Simulation summary

r2SCAN+rVV10 run on AsCdPSn (#160), at 600 K (remark: metallic, and in good metals electrons carry most of the heat; the lattice part leaves out scattering by electrons, so may be too high) finished: lattice thermal conductivity = 4.1 W m-1 K-1, isotopically pure lattice thermal conductivity = 4.1 W m-1 K-1, lattice thermal conductivity κ_L for 100 nm grains = 2.4 W m-1 K-1, lattice thermal diffusivity = 2.7 mm²/s, ρc_v = 1.52 MJ/(m³ K), heat-capacity-weighted anharmonic phonon linewidth as a percentage of frequency = 3.1
HSE06+SOC run on ordered Ba₀.₅Sr₀.₅AgSF (#99), electron carriers finished: (S²σ/τ)_max at T = 300 K = 2.5 ×10¹⁰ W/(m K² s), (S²σ/τ)_max at T = 600 K = 6.7 ×10¹⁰ W/(m K² s), (S²σ/τ)_max at T = 900 K = 11 ×10¹⁰ W/(m K² s)
r²SCAN run on Fe₃IrNi₂ (#65) finished: N(E_F) with SOC = 0.76 per eV per atom, cohesive energy E_c including the spin-orbit interaction = 4.97 eV per atom
r2SCAN+rVV10 run on MgCl2·2H2O (C2/m) finished: one-dimensional rms displacement of Mg atoms at 298 K = 0.124 Å, one-dimensional rms displacement of O atoms at 298 K = 0.165 Å, one-dimensional rms displacement of H atoms at 298 K = 0.211 Å, one-dimensional rms displacement of Cl atoms at 298 K = 0.135 Å
MS-PBEl run on Co₅IrSc₆ (#65) finished: total magnetic moment per atom = 0.14 μB/atom
HSE06+SOC run on AlGaS₃ (#9), electron carriers finished: Seebeck coefficient S at T = 900 K and doping concentration 1e+18 cm⁻³ = -651 μV/K, Seebeck coefficient S at T = 900 K and doping concentration 1e+19 cm⁻³ = -456 μV/K, Seebeck coefficient S at T = 900 K and doping concentration 1e+20 cm⁻³ = -283 μV/K, Seebeck coefficient S at T = 900 K and doping concentration 1e+21 cm⁻³ = -153 μV/K
r²SCAN run on Ca2NiN2 (I4/mmm) finished: Curie-Weiss temperature θ_CW = -315 K
r2SCAN with HSE06 band edges run on CaO₃Sn (#148), Al atom occupying a Sn lattice site, in the growth that favours it most finished: defect formation energy ΔH_D,q (q = +2, E_F = E_V) = 1.12 eV
r²SCAN run on L12 MnPt₃ (#221), Mg atom occupying a Pt lattice site, 1 in 24 finished: DOS near E_F (about ±0.4 eV) = 0.617 states/eV per atom, spin polarisation near the Fermi level = 15.61 %, cell spin magnetic moment = 34.77 μ_B, largest atomic spin magnetic moment = 3.984 μ_B
HSE06 run on beta-N₄Si₃, O atom occupying a N lattice site complexed with an Al atom occupying a Si lattice site (remark: the host may rearrange around Al_Si–O_N(-2); the host may rearrange around O_N(-3); some electrons of O_N(-3) may be the host's own) finished: E_bind for E_F at the CBM (energy cost of separating the pair) = -1.42 eV
r²SCAN run on Al₅La₅Sn (#187) finished: bulk modulus B_0 = 58 GPa
r²SCAN run on Ge₄Ir₃MgY₂ (#115) finished: interband part of Im ε(ω) at a photon energy of 3 eV = 9.6, interband part of Im ε(ω) at a photon energy of 5 eV = 8.4
r2SCAN+rVV10 run on amorphous Ta₀.₅₉Al₀.₄₁O₂.₀₉ (remark: a learned potential made the glass) finished: harmonic vibrational heat capacity per unit mass at 100 K = 0.140 J/g·K, harmonic vibrational heat capacity per unit mass at 150 K = 0.214 J/g·K, harmonic vibrational heat capacity per unit mass at 200 K = 0.274 J/g·K, harmonic vibrational heat capacity per unit mass at 250 K = 0.321 J/g·K, harmonic vibrational heat capacity per unit mass at 300 K = 0.358 J/g·K, harmonic vibrational heat capacity per unit mass at 400 K = 0.408 J/g·K
r²SCAN run on amorphous Fe54Co28Hf18 (remark: a learned potential made the glass) finished: mass density ρ_m = 9.86 g/cc
r2SCAN+rVV10 run on Bi₂Pu (#63), (131) facet finished: vacuum work function = 3.98 eV
r²SCAN run on Ba₃Te₆Ti₂ (#139) (remark: doubtful: the cell isn't fully relaxed) finished: total magnetic moment per atom = 0.18 μB/atom
r²SCAN run on MgAs2 (I4122) finished: crystallographic density D_x = 3.98 g/cc, decomposition energy (negative if stable) = 46 meV per atom, cohesive energy of the solid = 2.91 eV per atom
r²SCAN run on CGeSbSc₄ (#63) finished: Sc 3d orbital occupancy per atom = 1.8, Sc 3d-band center vs. E_F (occupied states) = -2.67 eV, Ge 4s orbital occupancy per atom = 1.5, Ge 4s-band center vs. E_F (occupied states) = -8.65 eV, Ge 4p orbital occupancy per atom = 3.5, Ge 4p-band center vs. E_F (occupied states) = -2.32 eV
HSE06 run on CaCdFeGaO5 (P212121) finished: calculated min. direct gap = 3.39 eV
r²SCAN run on Au₃Nb (#129), on the lattice of VAu3 finished: lowest zone-centre optic mode frequency (negative when imaginary) = -128.7 cm^-1
r²SCAN run on S₄Zr₃ (#2) finished: cell volume per atom = 19.9 Å³ per atom
r²SCAN run on CuGa₃Sc₄ (#166) finished: absorption cross section per unit volume of a small sphere in water from 400 to 700 nm = 14 μm²/μm³, absorption cross section per unit volume of a small sphere in water from 700 to 1350 nm = 4.1 μm²/μm³
r²SCAN run on AuInSrZn₂ (#107) finished: wavelength of the reflectance dip = 700 nm, reflectance at the dip = 66 %
HSE06 run on Mo₃Ti (#71) finished: cell volume per atom = 15.4 Å³ per atom